Computed values

VRh8Pt2 (space group P-1)
functional: r²SCAN
N(E_F) including spin-orbit coupling: 1.25 per eV per atom
atomization energy per atom with SOC: 5.34 eV atom⁻¹

CdAlBiTe (space group R3m)
functional: r2SCAN+rVV10
N(E_F) including spin-orbit coupling: 0.001 per eV per atom